HfOsSi (F-43m) was studied in DFT-r2SCAN, where its ρ<sub>calc</sub> equals 11.91 g cm⁻³, its energy relative to the most stable decomposition products equals 596 meV/atom, its E<sub>coh</sub> equals 6.69 eV/atom and its D(E<sub>F</sub>) equals 1.09 per eV per atom. Within DFT-PBEsol, 3C-carborundum (F-43m, No. 216) ([110] axis strained uniaxially by -1.6%) is found to have a ρ<sub>calc</sub> of 3.258 g cm⁻³, a mean NN distance of 1.874 angstrom, a shortest C nearest-neighbour distance of 1.874 angstrom, a maximum distance from C to its first-shell neighbors of 1.885 angstrom and an avg. transverse strain ε<sub>T</sub> of 0.246 %. Measurements on unstrained SiC (cubic, F-43m) find a density of 3.2 g/cm³ (298 K). BiPb<sub>2</sub>In (P4/mmm, No. 123) was studied in r²SCAN+rVV10, where its ρ<sub>calc</sub> equals 10.22 g cm⁻³, its energy relative to the most stable decomposition products equals 45 meV/atom, its E<sub>coh</sub> equals 2.81 eV/atom and its D(E<sub>F</sub>) equals 0.43 per eV per atom. Zr<sub>2</sub>PH<sub>2</sub> (P-3m1, No. 164) was studied in DFT-r2SCAN, where its ρ<sub>calc</sub> equals 5.50 g cm⁻³, its energy relative to the most stable decomposition products equals 27 meV/atom, its E<sub>coh</sub> equals 4.86 eV/atom and its D(E<sub>F</sub>) equals 0.34 per eV per atom. Within DFT-r2SCAN, Ca4Y8Co5Bi (Immm) is found to have a ρ<sub>calc</sub> of 4.88 g cm⁻³, an energy relative to the most stable decomposition products of 123 meV/atom, an E<sub>coh</sub> of 3.83 eV/atom and a D(E<sub>F</sub>) of 0.71 per eV per atom. AlFe<sub>3</sub>O<sub>6</sub> (Pc, No. 7) was studied in DFT-r2SCAN, where its ρ<sub>calc</sub> equals 4.74 g cm⁻³ and its E<sub>coh</sub> equals 5.52 eV/atom. Cu<sub>3</sub>Te<sub>2</sub> (P4mm, No. 99) was studied in r²SCAN+rVV10, where its ρ<sub>calc</sub> equals 7.70 g cm⁻³, its energy relative to the most stable decomposition products equals 26 meV/atom, its E<sub>coh</sub> equals 3.52 eV/atom and its D(E<sub>F</sub>) equals 0.34 per eV per atom. PbYSr (I4/mmm, No. 139) (NM calculation) was studied in DFT-r2SCAN, where its ρ<sub>calc</sub> equals 6.06 g cm⁻³, its E<sub>coh</sub> equals 3.57 eV/atom and its D(E<sub>F</sub>) equals 0.36 per eV per atom. Pd<sub>2</sub>BiAgO<sub>6</sub> (Cmmm, No. 65) was studied in r²SCAN+rVV10, where its ρ<sub>calc</sub> equals 8.30 g cm⁻³, its E<sub>coh</sub> equals 3.81 eV/atom and its D(E<sub>F</sub>) equals 0.322 per eV per atom. PSeS (Fdd2, No. 43) was studied in DFT-r2SCAN, where its ρ<sub>calc</sub> equals 2.88 g cm⁻³, its energy relative to the most stable decomposition products equals 101 meV/atom and its E<sub>coh</sub> equals 3.01 eV/atom. Within DFT-r2SCAN, Mn2RuSi (F-43m) is found to have a ρ<sub>calc</sub> of 7.81 g cm⁻³, an E<sub>coh</sub> of 4.72 eV/atom and a D(E<sub>F</sub>) of 0.56 per eV per atom. V<sub>2</sub>LiO<sub>5</sub> (Cmc2<sub>1</sub>, No. 36) was studied in r²SCAN+U, where its ρ<sub>calc</sub> equals 3.13 g cm⁻³.